## rhombohedral Li2AuSc2O4Cl (space group R-3m, rhombohedral)
r2SCAN meta-GGA results
magnetic moment: 0.00 μB per formula unit

## Y2CoNi5 (space group R3m)
r2SCAN meta-GGA results
remark: the magnetic order is undecided
net moment: 2.27 μB per formula unit

## WO3 (space group P21/c)
r2SCAN meta-GGA results
magnetic moment: 0.00 μB/formula unit

## YSc4Rh2 (space group P21/m)
r2SCAN meta-GGA results
total magnetic moment: 0.50 μB/formula unit